Within r²SCAN+rVV10, C13H8Br3NO [P-1] is found to have an electrons per atom (filled shells, C 2p) of 2.7, a band centre from the valence band top (filled shells, C 2p) of -5.14 eV, an electrons per atom (filled shells, H 1s) of 0.6, a band centre from the valence band top (filled shells, H 1s) of -6.32 eV, an electrons per atom (filled shells, O 2p) of 4.6 and a band centre from the valence band top (filled shells, O 2p) of -5.04 eV. Within DFT (PBEsol), BeMn3Se4 [Cm] is found to have a bulk modulus of 53 GPa. tetragonal Sr-Rh-Au-Ga compound SrRhAuGa2 [P4/nmm] was studied in DFT (r2SCAN), where its electrons per atom (filled shells, Ga 4p) equals 2.3 and its band centre from the Fermi level (filled shells, Ga 4p) equals -2.94 eV. Within AM05, rhombohedral cadmium zinc selenide (Cd6ZnSe7) [R3m] (lattice fixed to that of Cd6ZnS7) is found to have a calculated band gap of 0.8 eV. Rhenium substituting for tin in kesterite-type copper zinc tin selenide (substitution level 1/5) was studied in optB88-vdW, where its net spin moment of the cell equals 1.074 μB and its largest spin moment on one atom equals 0.642 μB. orthorhombic La4SiBr6 [Pbam] was studied in r²SCAN+rVV10, where its field gradient Vzz (Si) equals -0.56 ×10²¹ V/m² and its field gradient's asymmetry (Si) equals 0.20. InAsP (P content 68.75%)/InGaAs (In content 68.75%), (001) orientation, at the in-plane lattice constant of InP was studied in HSE06 with spin–orbit coupling, where its electron barrier from the first layer into the second equals -0.261 eV, its hole barrier from the first layer into the second equals -0.282 eV, its calculated first layer's gap equals 1.020 eV and its calculated second layer's gap equals 0.477 eV. Within r²SCAN+rVV10, 4H SiC(11-20)/tetragonal ScPO4(110) is found to have a work of separation of 1.55 J/m², a shortest distance across of 1.53 Å and an interface dipole of 0.564 eV.